Formula	Symmetry	Theory	Result
ordered Mg₀.₅Zn₀.₅Al₇	Amm2	r2SCAN	colour parameter L* 97; CIELAB a* 0.00; CIE b* 0.00; C*_ab 0.00
Ti₂Zn₃	I4/mmm	r2SCAN	ε′(633 nm) -0.92; ε_2 at 633 nm 19
BiLaNa₂Se₄	P2/m	HSE06	calculated smallest direct gap 2.455 eV
N₂Sr₂Y	R-3m	phonons alone in r2SCAN, at 300 K	electron mean free path λ at 300 K (r2SCAN, with any SOC correction) 86.3 nm; resistivity due to phonon scattering at 300 K, calculated with the r2SCAN functional and any correction for spin-orbit interaction 5.96 μΩ-cm